1. ZrPd2NiSi4 (Pm): DFT-PBEsol mean atomic volume 14 Å³/atom
2. Ni5Pt (P-6m2, no. 187), ε_biax = -0.75% in the (0001) plane: MS-B86bl mean atomic volume 12 Å³/atom